First-principles data

YMg2Pd5 in I4/mmm was studied in r2SCAN meta-GGA, where its unscreened Drude plasma energy equals 4.46 eV, its minimum Drude plasma frequency over polarization directions equals 4.24 eV, its solar absorptance of an opaque sample equals 42 %, its visible transmittance T_vis at a film thickness of 10 nm equals 27 %, its spectral width of the hyperbolic regime equals 0.00 eV and its mean imaginary part of the interband dielectric function from 800 to 2500 nm equals 32.